Calculations on PdGe$_{2}$ (Pnnm) with r2SCAN yield a net magnetization of 0.00 μB/atom. Calculations on GeSi$_{3}$ (P-4m2) with r2SCAN yield a net magnetization of 0.00 μB/atom. Calculations on MnAg$_{4}$Ge$_{2}$S$_{7}$ (Cc) with r2SCAN yield a net magnetization of 0.00 μB/atom. With rVV10, we obtain for CoRh$_{5}$ (P-3m1) (biaxial ε$_{∥}$ = -0.5%, (0001) plane) a net magnetization of 0.34 μB/atom.